DFT results

[r²SCAN] Pt6RuFe [C2/m]: states at Fermi level with spin-orbit coupling = 0.88 per eV per atom, cohesive energy with spin-orbit coupling = 5.30 eV/atom
[r²SCAN] Ta4Sr3O12 [Im-3]: states at Fermi level with spin-orbit coupling = 0.18 per eV per atom
[r²SCAN] Ru2CoHf3 [P4/mmm]: states at Fermi level with spin-orbit coupling = 0.38 per eV per atom, cohesive energy with spin-orbit coupling = 6.52 eV/atom
[r²SCAN] V2TlO6 [C2/m]: states at Fermi level with spin-orbit coupling = 0.39 per eV per atom
[r²SCAN] ZrNi6Sn [P4/mmm]: states at Fermi level with spin-orbit coupling = 0.24 per eV per atom
[r²SCAN] PtIrNi6 [P4/mmm]: states at Fermi level with spin-orbit coupling = 1.31 per eV per atom, cohesive energy with spin-orbit coupling = 4.90 eV/atom
[r²SCAN] Sn2Co4CaGe4 [I-42m]: states at Fermi level with spin-orbit coupling = 0.38 per eV per atom
[r²SCAN] IrMo5V6 [Immm]: states at Fermi level with spin-orbit coupling = 0.51 per eV per atom